Cu29Se16 in P-1 was studied in r2SCAN, where its magnetic moment per formula unit equals 0.00 μB.

Ni3LuB2 in P6/mmm, No. 191 was studied in r2SCAN, where its magnetic moment per formula unit equals 0.00 μB.

Co2TaNb in P4/mmm, No. 123 was studied in revPBE (remark: another spin order may be lower), where its magnetic moment per formula unit equals 3.46 μB.

Ni3Cu2Se8 in R-3m, No. 166 was studied in r2SCAN+rVV10, where its magnetic moment per formula unit equals 0.00 μB.

Within r2SCAN+rVV10, AgLi3Te2 in P-4m2, No. 115 is found to have a magnetic moment per formula unit of 0.00 μB.

Within r2SCAN+rVV10, Cd2(OH)F3·H2O in P1, No. 1 is found to have a magnetic moment per formula unit of 0.00 μB.

Within optB86b-vdW, CuGeSbS4 in R3c, No. 161 is found to have a magnetic moment per formula unit of 0.00 μB.

Within r2SCAN, Cu2PdTi2 in Immm, No. 71 is found to have a magnetic moment per formula unit of 0.00 μB.

CoPd2Mn in I4/mmm, No. 139 was studied in HSE06 (remark: another spin order may be lower), where its magnetic moment per formula unit equals 6.97 μB.

Within HISS, Cu3Rh2 in I4/mmm, No. 139 (remark: doubtful; another spin order may be lower) is found to have a magnetic moment per formula unit of 2.64 μB.

Within PBEsol, Hf5CrCo4 in P4/mmm (remark: another spin order may be lower) is found to have a magnetic moment per formula unit of 2.50 μB.

Within PBEsol, L21 InAu2Pr (remark: 4f moments left out) is found to have a magnetic moment per formula unit of 0.00 μB.